First-principles data

K2ClF (No. 123) by LAK (remark: doubtful: it includes the strain energy of another functional's geometry) → energy of mixing from KCl and KF in the Fm-3m structure 127.2 meV/atom
ReAlSi (No. 43) by HSE06 → calculated band gap 0.9 eV
W2Se3S (Cm), sheet, 2 layers by SevenNet-0+D3(BJ) (machine-learned potential) → cleavage energy 0.5 J/m2
Fe2HfSn (No. 225) by PBE → calculated band gap 0.0 eV
SrMg2As2 (No. 164) by HSEsol → calculated band gap 1.9 eV
Pt3O4 (Pm-3n) by r2SCAN+rVV10 → density 12.42 g/cm³, energy above competing phases -18 meV/atom, cohesive energy 4.85 eV/atom, states at Fermi level 0.60 per eV per atom [experimental value: Pt3O4 (cubic): density = 12.3 g/cm³]
SrAuSb (No. 194) by HSE06 → magnetic moment 0.0 μB/atom
Pb2PtI6 (No. 14), no spin by r2SCAN+rVV10 → formation energy -0.5 eV/atom
NiMn2Cl6 (No. 2) by r2SCAN+U → formation energy -1.4 eV/atom
TlBiSe2 (R-3m) by r2SCAN+rVV10 → volume 30 Å³/atom
ordered Ge0.125Si0.875 (No. 160), on the lattice of PbSi7 by vdW-DF → calculated band gap 0.8 eV
Na3AgSn2O6 (No. 12) by r2SCAN → magnetic moment 0.0 μB/atom